DFT results

HSE06 with spin–orbit coupling run on MgS/ZnSe on ZnS0.25Se0.75(001) finished: electron barrier from the first layer into the second = -0.530 eV, hole barrier from the first layer into the second = -1.702 eV, calculated first layer's gap = 4.562 eV, calculated second layer's gap = 2.330 eV
HSE06 with spin–orbit coupling run on Hg0.25Cd0.75S/CdS heterojunction grown on InP(001) finished: electron barrier from the first layer into the second = 0.326 eV, hole barrier from the first layer into the second = 0.164 eV, calculated first layer's gap = 1.602 eV, calculated second layer's gap = 2.092 eV
HSE06 with spin–orbit coupling run on Si0.96875Sn0.03125/Si0.1875Ge0.8125 heterojunction grown on Si(110) finished: electron barrier from the first layer into the second = 0.158 eV, hole barrier from the first layer into the second = -0.725 eV, calculated first layer's gap = 0.948 eV, calculated second layer's gap = 0.381 eV
HSE06 with spin–orbit coupling run on AlAs0.9375Sb0.0625/GaAs0.75P0.25 heterojunction grown on GaAs(001) finished: electron barrier from the first layer into the second = 0.076 eV, hole barrier from the first layer into the second = -0.348 eV, calculated first layer's gap = 1.778 eV, calculated second layer's gap = 1.506 eV
HSE06 with spin–orbit coupling run on GaN/In0.1875Ga0.8125N heterojunction grown on GaN(10−10) finished: electron barrier from the first layer into the second = -0.484 eV, calculated first layer's gap = 3.22 eV
HSE06 with spin–orbit coupling run on In0.125Ga0.875N/GaN heterojunction grown on Al0.125Ga0.875N(0001) finished: electron barrier from the first layer into the second = 0.353 eV, calculated first layer's gap = 2.730 eV, calculated second layer's gap = 3.241 eV